Calculated properties

Formula & Symmetry & System & Method & Remark & Result \\
\hline
thortveitite-type scandium pyrogermanate & - & interstitial H atom ($\mathrm{H_{i}}$) & r2SCAN with HSE06 band edges & The perfect crystal gains by a distortion that a defect or a carrier set off in another calculation, so it is probably unstable at 0 K, and these numbers are for the undistorted form & (+/-) defect level above the top of the valence band 4.26 eV; (+/-) defect level below the bottom of the conduction band 2.08 eV \\
YIn$_{3}$S$_{6}$ & P2$_{1}$/m, #11 & native S interstitial ($\mathrm{S_{i}}$) & r2SCAN with HSE06 band edges & - & (2+/0) defect level above the top of the valence band 0.86 eV; (2+/0) defect level below the bottom of the conduction band 1.12 eV \\